DFT results

r²SCAN+rVV10 predicts that Cs₃N₃Os (P6₃/m) has a N quadrupolar coupling constant CQ (absolute value) of 4.29 MHz and a highest nuclear quadrupole resonance frequency of nitrogen of 3.23 MHz.
DFT-r2SCAN gives Au₁₀CaCu₂ (Fmmm) a Cu quadrupolar coupling constant CQ (absolute value) of 15.3 MHz and a highest nuclear quadrupole resonance frequency of copper of 7.94 MHz.
DFT-r2SCAN gives InNp₂Pd₂ (P4/mbm) an In quadrupolar coupling constant CQ (absolute value) of 112 MHz and a highest nuclear quadrupole resonance frequency of indium of 18.5 MHz.
r²SCAN+U gives MnSO₄ (manganese sulfate) (Cmcm) a S quadrupolar coupling constant CQ (absolute value) of 1.47 MHz and a highest nuclear quadrupole resonance frequency of sulfur of 0.812 MHz.
DFT-r2SCAN gives Ca₂Ge₃Pt₄Sc (P4̄m2) a Sc quadrupolar coupling constant CQ (absolute value) of 8.23 MHz and a highest nuclear quadrupole resonance frequency of scandium of 1.76 MHz.
DFT-r2SCAN predicts that BaLa2NbN4 (Cmcm) has a La quadrupolar coupling constant CQ (absolute value) of 11.8 MHz, a highest nuclear quadrupole resonance frequency of lanthanum of 2.31 MHz, an EFG tensor eigenvalue Vzz for Nb of 9.42 ×10²¹ V/m², a ηQ(Nb) of 0.54, a Nb quadrupolar coupling constant CQ (absolute value) of 72.9 MHz and a highest nuclear quadrupole resonance frequency of niobium of 11.8 MHz.
DFT-r2SCAN predicts that BiInPd₂ (Pbcm) has a Bi quadrupolar coupling constant CQ (absolute value) of 58.4 MHz and a highest nuclear quadrupole resonance frequency of bismuth of 9.41 MHz.
r²SCAN+rVV10 gives C₁₃H₁₁ClCuN₃ (Cmc2₁) a Cl quadrupolar coupling constant CQ (absolute value) of 17.2 MHz and a highest nuclear quadrupole resonance frequency of chlorine of 8.72 MHz.
DFT-r2SCAN gives MoRu₂Zn (P4/mmm) a Ru quadrupolar coupling constant CQ (absolute value) of 40.9 MHz, a highest nuclear quadrupole resonance frequency of ruthenium of 12.3 MHz, an EFG tensor eigenvalue Vzz for Zn of -0.74 ×10²¹ V/m², a ηQ(Zn) of 0.00, a Zn quadrupolar coupling constant CQ (absolute value) of 2.19 MHz and a highest nuclear quadrupole resonance frequency of zinc of 0.656 MHz.
DFT-r2SCAN gives Y2ScZr (Amm2) a Zr quadrupolar coupling constant CQ (absolute value) of 19.9 MHz and a highest nuclear quadrupole resonance frequency of zirconium of 5.66 MHz.
r²SCAN+U gives Sr2CoFeO6 (I4/mmm) a Co quadrupolar coupling constant CQ (absolute value) of 100 MHz, a highest nuclear quadrupole resonance frequency of cobalt of 21.5 MHz, an EFG tensor eigenvalue Vzz for Fe of 4.12 ×10²¹ V/m² and a ηQ(Fe) of 0.00.
DFT-r2SCAN predicts that Ba₂Gd₂O₁₃Si₄ (C2/c) has a Gd quadrupolar coupling constant CQ (absolute value) of 279 MHz and a highest nuclear quadrupole resonance frequency of gadolinium of 154 MHz.
r²SCAN+rVV10 gives SrLa2Te4 (Cmcm) a La quadrupolar coupling constant CQ (absolute value) of 19.7 MHz and a highest nuclear quadrupole resonance frequency of lanthanum of 4.19 MHz.
r²SCAN+U gives KMnNpO₆ (P312) a Mn quadrupolar coupling constant CQ (absolute value) of 2.53 MHz, a highest nuclear quadrupole resonance frequency of manganese of 0.759 MHz, an EFG tensor eigenvalue Vzz for O of 5.41 ×10²¹ V/m², a ηQ(O) of 0.86, an O quadrupolar coupling constant CQ (absolute value) of 3.35 MHz and a highest nuclear quadrupole resonance frequency of oxygen of 0.907 MHz.
DFT-r2SCAN gives Ac₂CdO₆Zr (P2₁/c) a Zr quadrupolar coupling constant CQ (absolute value) of 8.40 MHz and a highest nuclear quadrupole resonance frequency of zirconium of 2.36 MHz.
DFT-r2SCAN gives NiPdSc (C2/m) a Ni quadrupolar coupling constant CQ (absolute value) of 17.3 MHz and a highest nuclear quadrupole resonance frequency of nickel of 8.66 MHz.
DFT-r2SCAN predicts that Sr2Pd3Ge (R-3m) has a Pd quadrupolar coupling constant CQ (absolute value) of 124 MHz, a highest nuclear quadrupole resonance frequency of palladium of 36.9 MHz, an EFG tensor eigenvalue Vzz for Ge of 3.72 ×10²¹ V/m², a ηQ(Ge) of 0.00, a Ge quadrupolar coupling constant CQ (absolute value) of 17.6 MHz and a highest nuclear quadrupole resonance frequency of germanium of 2.93 MHz.
DFT-r2SCAN gives SrNi2P4 (Fddd) a Ni quadrupolar coupling constant CQ (absolute value) of 7.16 MHz, a highest nuclear quadrupole resonance frequency of nickel of 3.67 MHz, an EFG tensor eigenvalue Vzz for P of 7.25 ×10²¹ V/m² and a ηQ(P) of 0.93.
DFT-r2SCAN gives AgAl₂Ir₂NiTi₂ (P4̄m2) a Ni quadrupolar coupling constant CQ (absolute value) of 1.56 MHz, a highest nuclear quadrupole resonance frequency of nickel of 0.783 MHz, an EFG tensor eigenvalue Vzz for Ag of 1.29 ×10²¹ V/m², a ηQ(Ag) of 0.04, an EFG tensor eigenvalue Vzz for Al of -0.09 ×10²¹ V/m² and a ηQ(Al) of 0.84.
r²SCAN+rVV10 gives C₁₀H₂₀CaN₂O₈S₂ (P1̄) a N quadrupolar coupling constant CQ (absolute value) of 3.31 MHz, a highest nuclear quadrupole resonance frequency of nitrogen of 2.74 MHz, an EFG tensor eigenvalue Vzz for S of -2.63 ×10²¹ V/m², a ηQ(S) of 0.62, a S quadrupolar coupling constant CQ (absolute value) of 4.42 MHz and a highest nuclear quadrupole resonance frequency of sulfur of 2.34 MHz.
DFT-r2SCAN gives Hf₃Nb₂Sn₃ (P6₃/mcm) a Nb quadrupolar coupling constant CQ (absolute value) of 53.2 MHz, a highest nuclear quadrupole resonance frequency of niobium of 8.86 MHz, an EFG tensor eigenvalue Vzz for Sn of 10.5 ×10²¹ V/m² and a ηQ(Sn) of 0.83.
r²SCAN+rVV10 predicts that BaNiSrZn (R3m) has a Sr quadrupolar coupling constant CQ (absolute value) of 5.90 MHz, a highest nuclear quadrupole resonance frequency of strontium of 0.983 MHz, an EFG tensor eigenvalue Vzz for Ni of 3.23 ×10²¹ V/m², a ηQ(Ni) of 0.00, a Ni quadrupolar coupling constant CQ (absolute value) of 12.6 MHz and a highest nuclear quadrupole resonance frequency of nickel of 6.32 MHz.
r²SCAN+rVV10 predicts that InS₄Y₈ (I4/m) has a S quadrupolar coupling constant CQ (absolute value) of 1.31 MHz and a highest nuclear quadrupole resonance frequency of sulfur of 0.654 MHz.
DFT-r2SCAN gives ScNiRu2Ga4 (R-3m) a Ni quadrupolar coupling constant CQ (absolute value) of 5.98 MHz, a highest nuclear quadrupole resonance frequency of nickel of 2.99 MHz, an EFG tensor eigenvalue Vzz for Ru of 0.78 ×10²¹ V/m², a ηQ(Ru) of 0.00, a Ru quadrupolar coupling constant CQ (absolute value) of 8.64 MHz and a highest nuclear quadrupole resonance frequency of ruthenium of 2.59 MHz.
DFT-r2SCAN predicts that ScMnNiP2 (I-4m2) has a Mn quadrupolar coupling constant CQ (absolute value) of 12.7 MHz, a highest nuclear quadrupole resonance frequency of manganese of 3.82 MHz, an EFG tensor eigenvalue Vzz for Ni of 0.87 ×10²¹ V/m², a ηQ(Ni) of 0.00, a Ni quadrupolar coupling constant CQ (absolute value) of 3.42 MHz and a highest nuclear quadrupole resonance frequency of nickel of 1.71 MHz.
r²SCAN+rVV10 predicts that C8H16Cl2N2OPtS (P-1) has a S quadrupolar coupling constant CQ (absolute value) of 13.3 MHz and a highest nuclear quadrupole resonance frequency of sulfur of 7.05 MHz.
r²SCAN+rVV10 predicts that C₁₈H₂₀Cl₆N₂O₂Pt (P1̄) has an O quadrupolar coupling constant CQ (absolute value) of 8.67 MHz and a highest nuclear quadrupole resonance frequency of oxygen of 2.36 MHz.
DFT-r2SCAN predicts that Mn4InGeC2 (P-6m2) has a Ge quadrupolar coupling constant CQ (absolute value) of 59.6 MHz, a highest nuclear quadrupole resonance frequency of germanium of 9.94 MHz, an EFG tensor eigenvalue Vzz for C of 0.65 ×10²¹ V/m² and a ηQ(C) of 0.00.
DFT-r2SCAN gives CoGa₄La₂Sn₂ (I4/mmm) a Co quadrupolar coupling constant CQ (absolute value) of 6.01 MHz, a highest nuclear quadrupole resonance frequency of cobalt of 1.29 MHz, an EFG tensor eigenvalue Vzz for Ga of 1.40 ×10²¹ V/m², a ηQ(Ga) of 0.37, a Ga quadrupolar coupling constant CQ (absolute value) of 5.78 MHz and a highest nuclear quadrupole resonance frequency of gallium of 2.96 MHz.
r²SCAN+rVV10 predicts that RbHgScTe3 (Cmcm) has a Sc quadrupolar coupling constant CQ (absolute value) of 13.6 MHz and a highest nuclear quadrupole resonance frequency of scandium of 2.91 MHz.
DFT-r2SCAN gives Mg₂Pd₂Zn₁₅ (R3̄m) a Pd quadrupolar coupling constant CQ (absolute value) of 9.14 MHz and a highest nuclear quadrupole resonance frequency of palladium of 2.74 MHz.
DFT-r2SCAN predicts that ScNiGe3 (Cmmm) has a Ni quadrupolar coupling constant CQ (absolute value) of 11.2 MHz and a highest nuclear quadrupole resonance frequency of nickel of 5.66 MHz.